First-principles data

At the DFT-r2SCAN level, the (010) surface of ScNiSi3 (Cmmm) (ending in 2 Si over Ni) shows a Δz of surface Si (positive away from the slab center) of 0.18 Å.
According to DFT-r2SCAN, the (100) surface of Gd2B4O9 (P-1) (ending in half a plane of B over O) has a Δz of surface B (positive away from the slab center) of -0.57 Å.